Simulation summary

* ScPtHg (F-43m): r²SCAN cell volume 262.8 Å³, number of formula units Z 4
* FeCoNi2 (Pmmm): MACE-MPA-0 (machine-learned potential) cell volume (Z = 1) 44.84 Å³
* K2CuBiI6 (Fm-3m): PET-OMAD-S (machine-learned potential) cell volume 1564 Å³, number of formula units Z 4
* MgZn₃S₂Se₂ (Amm2): r²SCAN cell volume (16 atoms) 350.5 Å³
* LiSbS₂ (C2/c): GGA-PBEsol cell volume 315.8 Å³, number of atoms in the cell 16
* tetragonal spinel CuRh₂O₄: r²SCAN cell volume 304.6 Å³, number of atoms in the cell 28
* C₁₃H₁₁ClN₂O₇ (P-1): r2SCAN+rVV10 cell volume (68 atoms) 689.5 Å³
* Mn (Fm-3m): GGA-PBEsol cell volume 41.42 Å³, number of atoms in the cell 4
* CaCo₂P₂ (I4/mmm): GGA-PBEsol cell volume (10 atoms) 136.0 Å³
* C4H12FNO4Os (Aem2): r2SCAN+rVV10 cell volume (92 atoms) 835.4 Å³
* YLu2AlN (P4/mmm): GGA-PBEsol cell volume 99.18 Å³, number of atoms in the cell 5
* NaLaTa₂O₆ (P4/mmm): GGA-PBEsol cell volume (Z = 1) 127.8 Å³, volume per atom 12.78 Å³